First-principles data

| compound | space group | functional | result |
|---|---|---|---|
| orthorhombic MgFeAl6Si2O18B2 | #26 | r2SCAN+U | largest atomic moment 3.39 μB; magnetisation 0.00 T; lead of parallel spins over the best other order -1 meV per magnetic atom |
| tetragonal AgCu3Mg4 | #123 | r2SCAN meta-GGA | wavelength (dip in reflectance) 690 nm; reflectance (dip in reflectance) 70 % |
| In4AsP3 | P-43m | HSE06 + spin-orbit coupling | undoped Seebeck coefficient (600 K) -660 μV/K; undoped Seebeck coefficient (900 K) -408 μV/K |
| tetragonal AuCo2Zr2 | #127 | r2SCAN + spin-orbit coupling | orbital moments (spins along c, Co) 0.044 μB; orbital moments (spins along a, Co) 0.055 μB |